Calculated properties

Calculations on DyCo2Si2 [#139] with r²SCAN yield a reflectivity (450 nm) of 42 %, a reflectivity (550 nm) of 42 %, a reflectivity (633 nm) of 49 % and a reflectivity (650 nm) of 50 %.